1. Ga15Cu32PtSc16 (Im-3m): r2SCAN unit cell volume 1844 Å³, number of atoms in the cell 128
2. CoMgNa2F7 (Imma): r²SCAN+U volume of the conventional unit cell 536.8 Å³, number of formula units Z 4
3. Ti3Ta2CN4 (P-6m2): PBEsol unit cell volume (Z = 1) 101.5 Å³
4. WMoNb2Se8 (Pm): rev-vdW-DF2 volume of the conventional unit cell 252.5 Å³, number of formula units Z 1
5. HgCd4S5 (Cm): PBEsol volume of the unit cell 499.0 Å³, number of atoms in the cell 20
6. Mo2CaLi2N4 (R-3m): r2SCAN volume of the unit cell (hexagonal axes, 27 atoms) 264.9 Å³, volume per atom 9.810 Å³
7. AgCa (Cmcm): MACE-MPA-0 (machine-learned potential) unit cell volume (Z = 4) 219.0 Å³
8. ZrPbLi2F8 (I-4): r2SCAN volume of the conventional unit cell (Z = 2) 299.5 Å³
9. V2NbO6 (Pca21): r²SCAN+U cell volume V 379.8 Å³, number of atoms in the cell 36
10. TiTaPt2Al4 (Pmm2): r2SCAN volume of the unit cell (Z = 1) 123.5 Å³
11. Fe3RhAl4 (P4/mmm): r2SCAN volume of the conventional unit cell (Z = 1) 101.8 Å³
12. Mo2VTiN4 (P3m1): r2SCAN unit cell volume 76.74 Å³, number of atoms in the cell 8
13. AgCaSb (P-6m2): GAM (remark: doubtful: it relaxed to a cell whose proportions differ from the given one's by over 8%) volume of the conventional unit cell 245.2 Å³, number of formula units Z 3
14. Pt4Ti4Ge3Si (Amm2): PBEsol cell volume (24 atoms) 410.7 Å³
15. Sr4GeBr4 (P-43m): PET-OMat-S (machine-learned potential) unit-cell volume 377.5 Å³, number of formula units Z 1
16. ferroelectric orthorhombic hafnium(IV) oxide: PBE cell volume V (Z = 4) 133.0 Å³
17. Pt2LaSi2 (P4/nmm): r2SCAN conventional cell volume (10 atoms) 183.0 Å³, volume per atom 18.30 Å³
18. Y2CoRuO6 (P21/c): r2SCAN unit cell volume 227.0 Å³, number of formula units Z 2, volume per atom 11.35 Å³
19. Hf4BN3 (Pm-3m): r2SCAN volume of the unit cell 96.80 Å³, number of atoms in the cell 8
20. Ni2V3 (C2/c): MACE-MPA-0 (machine-learned potential) unit cell volume (Z = 4) 245.0 Å³
21. Ca3AsBrCl2 (P4/mmm): r2SCAN unit cell volume 195.7 Å³, number of formula units Z 1, volume per atom 27.96 Å³
22. VTaCN (R3m): PET-OMat-S (machine-learned potential) volume of the unit cell (hexagonal axes) 121.7 Å³, number of atoms in the cell 12
23. CrNi2Ir (P42/mmc): r2SCAN unit-cell volume 191.8 Å³, number of formula units Z 4, volume per atom 11.99 Å³
24. 21R-carborundum: GFN1-xTB (tight binding) conventional cell volume (hexagonal axes) 474.0 Å³, number of atoms in the cell 42